Simulation summary

According to r2SCAN+rVV10, rhombohedral La2PTe (R-3m) has a convex hull distance ΔE_hull of 0.0 meV atom⁻¹, a cohesive energy per atom of 5.54 eV atom⁻¹, a N(EF) of 0.44 per eV per atom, a band-structure Sommerfeld coefficient γ_band of 4.16 mJ/(mol K²), a crystallographic density Dx of 5.94 g/cc and a heat of formation with spin-orbit effects included of -1.912 eV atom⁻¹.

At the r2SCAN level, monoclinic Sr2Ca3Au2 (C2/m) shows a convex hull distance ΔE_hull of 23 meV atom⁻¹, a cohesive energy per atom of 2.91 eV atom⁻¹, a N(EF) of 0.77 per eV per atom, a band-structure Sommerfeld coefficient γ_band of 12.67 mJ/(mol K²), a crystallographic density Dx of 4.71 g/cc and a heat of formation with spin-orbit effects included of -0.535 eV atom⁻¹.

At the r2SCAN level, hexagonal Sc5ZrAl3 (P63/mcm) shows a convex hull distance ΔE_hull of 9 meV atom⁻¹, a cohesive energy per atom of 4.44 eV atom⁻¹, a N(EF) of 0.83 per eV per atom, a band-structure Sommerfeld coefficient γ_band of 17.73 mJ/(mol K²) and a crystallographic density Dx of 3.46 g/cc.

According to r2SCAN, La3Cu3Ga (Cmcm) has a convex hull distance ΔE_hull of 37 meV atom⁻¹, a cohesive energy per atom of 4.06 eV atom⁻¹, a N(EF) of 0.83 per eV per atom, a band-structure Sommerfeld coefficient γ_band of 13.72 mJ/(mol K²) and a crystallographic density Dx of 7.07 g/cc.

At the r2SCAN level, orthorhombic Y5In2Si2 (Cmce) shows a convex hull distance ΔE_hull of 58 meV atom⁻¹, a cohesive energy per atom of 4.55 eV atom⁻¹, a N(EF) of 0.81 per eV per atom, a band-structure Sommerfeld coefficient γ_band of 17.19 mJ/(mol K²) and a crystallographic density Dx of 5.22 g/cc.

According to r2SCAN, tetragonal ZrPd4Zn2Ga (P4/mmm) has a convex hull distance ΔE_hull of 86 meV atom⁻¹, a cohesive energy per atom of 4.10 eV atom⁻¹, a N(EF) of 0.45 per eV per atom, a band-structure Sommerfeld coefficient γ_band of 8.48 mJ/(mol K²) and a crystallographic density Dx of 9.76 g/cc.

At the r2SCAN level, Sc2Nb3Ge3 (Amm2) shows a convex hull distance ΔE_hull of 17 meV atom⁻¹, a cohesive energy per atom of 5.58 eV atom⁻¹, a N(EF) of 0.45 per eV per atom, a band-structure Sommerfeld coefficient γ_band of 8.48 mJ/(mol K²) and a crystallographic density Dx of 6.77 g/cc.

At the r2SCAN+rVV10 level, rhombohedral GaSnSe (R-3m) shows a convex hull distance ΔE_hull of 189 meV atom⁻¹, a cohesive energy per atom of 3.33 eV atom⁻¹, a N(EF) of 0.20 per eV per atom, a band-structure Sommerfeld coefficient γ_band of 1.44 mJ/(mol K²), a crystallographic density Dx of 5.26 g/cc and a heat of formation with spin-orbit effects included of -0.262 eV atom⁻¹.

At the r2SCAN level, orthorhombic La3Au4Zn4 (Immm) shows a convex hull distance ΔE_hull of 5 meV atom⁻¹, a cohesive energy per atom of 3.53 eV atom⁻¹, a N(EF) of 0.55 per eV per atom, a band-structure Sommerfeld coefficient γ_band of 14.3 mJ/(mol K²), a crystallographic density Dx of 9.90 g/cc and a heat of formation with spin-orbit effects included of -0.705 eV atom⁻¹.

At the r2SCAN level, hexagonal HfNb6Sn6 (P6/mmm) shows a convex hull distance ΔE_hull of 0.0 meV atom⁻¹, a cohesive energy per atom of 5.20 eV atom⁻¹, a N(EF) of 0.40 per eV per atom, a band-structure Sommerfeld coefficient γ_band of 12.3 mJ/(mol K²), a crystallographic density Dx of 8.83 g/cc and a heat of formation with spin-orbit effects included of -0.242 eV atom⁻¹.

At the r2SCAN level, tetragonal ZrCrPt6 (P4/mmm) shows a convex hull distance ΔE_hull of 9 meV atom⁻¹, a cohesive energy per atom of 6.12 eV atom⁻¹, a N(EF) of 0.90 per eV per atom, a band-structure Sommerfeld coefficient γ_band of 16.88 mJ/(mol K²), a crystallographic density Dx of 17.48 g/cc and a heat of formation with spin-orbit effects included of -0.691 eV atom⁻¹.

According to r2SCAN, orthorhombic NiIr6Ga5 (Immm) has a convex hull distance ΔE_hull of 0.0 meV atom⁻¹, a cohesive energy per atom of 5.51 eV atom⁻¹, a N(EF) of 0.31 per eV per atom, a band-structure Sommerfeld coefficient γ_band of 8.8 mJ/(mol K²), a crystallographic density Dx of 15.87 g/cc and a heat of formation with spin-orbit effects included of -0.357 eV atom⁻¹.

At the r2SCAN level, tetragonal MgNb2Pt9 (P4/mmm) shows a convex hull distance ΔE_hull of 22 meV atom⁻¹, a cohesive energy per atom of 6.18 eV atom⁻¹, a N(EF) of 0.20 per eV per atom, a band-structure Sommerfeld coefficient γ_band of 5.5 mJ/(mol K²), a crystallographic density Dx of 17.5 g/cc and a heat of formation with spin-orbit effects included of -0.686 eV atom⁻¹.

According to r2SCAN, BaMgGa2Si (Imm2) has a convex hull distance ΔE_hull of 56 meV atom⁻¹, a cohesive energy per atom of 3.22 eV atom⁻¹, a N(EF) of 0.20 per eV per atom, a band-structure Sommerfeld coefficient γ_band of 2.40 mJ/(mol K²) and a crystallographic density Dx of 4.75 g/cc.

According to r2SCAN, MgPtIn (P-62m) has a convex hull distance ΔE_hull of 51 meV atom⁻¹, a cohesive energy per atom of 3.91 eV atom⁻¹, a N(EF) of 0.32 per eV per atom, a band-structure Sommerfeld coefficient γ_band of 2.28 mJ/(mol K²), a crystallographic density Dx of 9.87 g/cc and a heat of formation with spin-orbit effects included of -0.617 eV atom⁻¹.

At the r2SCAN+rVV10 level, tetragonal CaZnBi2 (I4/mmm) shows a convex hull distance ΔE_hull of 44 meV atom⁻¹, a cohesive energy per atom of 2.71 eV atom⁻¹, a N(EF) of 0.17 per eV per atom, a band-structure Sommerfeld coefficient γ_band of 1.56 mJ/(mol K²), a crystallographic density Dx of 8.02 g/cc and a heat of formation with spin-orbit effects included of -0.442 eV atom⁻¹.

According to r2SCAN+rVV10, Na2CeSnSe4 (P2/m) has a convex hull distance ΔE_hull of 30 meV atom⁻¹, a cohesive energy per atom of 3.97 eV atom⁻¹, a N(EF) of 0.93 per eV per atom, a band-structure Sommerfeld coefficient γ_band of 17.52 mJ/(mol K²), a crystallographic density Dx of 4.94 g/cc and a heat of formation with spin-orbit effects included of -1.357 eV atom⁻¹.

According to r2SCAN, orthorhombic TaNbVW (Pmmm) has a convex hull distance ΔE_hull of 79 meV atom⁻¹, a cohesive energy per atom of 6.79 eV atom⁻¹, a N(EF) of 0.74 per eV per atom, a band-structure Sommerfeld coefficient γ_band of 7.00 mJ/(mol K²), a crystallographic density Dx of 12.76 g/cc and a heat of formation with spin-orbit effects included of -0.033 eV atom⁻¹. In experiments on TaNbVW (Im-3m), the density is 12.65 g/cm³ (polycrystal, as-cast).

At the r2SCAN level, tetragonal Sc4FeRh5 (P4/mmm) shows a convex hull distance ΔE_hull of 28 meV atom⁻¹, a cohesive energy per atom of 5.68 eV atom⁻¹, a N(EF) of 0.33 per eV per atom, a band-structure Sommerfeld coefficient γ_band of 7.7 mJ/(mol K²) and a crystallographic density Dx of 7.84 g/cc.

According to r2SCAN+rVV10, orthorhombic Co2Te2BrCl (Pmm2) has a convex hull distance ΔE_hull of 154 meV atom⁻¹, a cohesive energy per atom of 3.33 eV atom⁻¹, a N(EF) of 0.16 per eV per atom, a band-structure Sommerfeld coefficient γ_band of 2.22 mJ/(mol K²), a crystallographic density Dx of 6.07 g/cc and a heat of formation with spin-orbit effects included of -0.364 eV atom⁻¹.

At the r2SCAN level, orthorhombic Hf3Mn4Si4 (Immm) shows a convex hull distance ΔE_hull of 49 meV atom⁻¹, a cohesive energy per atom of 5.22 eV atom⁻¹, a N(EF) of 0.40 per eV per atom, a band-structure Sommerfeld coefficient γ_band of 10.3 mJ/(mol K²), a crystallographic density Dx of 8.67 g/cc and a heat of formation with spin-orbit effects included of -0.609 eV atom⁻¹.

At the r2SCAN level, tetragonal VRuIr2 (P4/mmm) shows a convex hull distance ΔE_hull of 2 meV atom⁻¹, a cohesive energy per atom of 6.74 eV atom⁻¹, a N(EF) of 0.66 per eV per atom, a band-structure Sommerfeld coefficient γ_band of 6.28 mJ/(mol K²), a crystallographic density Dx of 16.28 g/cc and a heat of formation with spin-orbit effects included of -0.435 eV atom⁻¹.

According to r2SCAN, LaFeAl (C2/m) has a convex hull distance ΔE_hull of 139 meV atom⁻¹, a cohesive energy per atom of 4.23 eV atom⁻¹, a N(EF) of 0.40 per eV per atom, a band-structure Sommerfeld coefficient γ_band of 2.82 mJ/(mol K²) and a crystallographic density Dx of 5.62 g/cc.

According to r2SCAN, tetragonal Hf2ZrIr9 (P4/mmm) has a convex hull distance ΔE_hull of 1 meV atom⁻¹, a cohesive energy per atom of 7.71 eV atom⁻¹, a N(EF) of 0.67 per eV per atom, a band-structure Sommerfeld coefficient γ_band of 18.8 mJ/(mol K²), a crystallographic density Dx of 19.62 g/cc and a heat of formation with spin-orbit effects included of -0.825 eV atom⁻¹.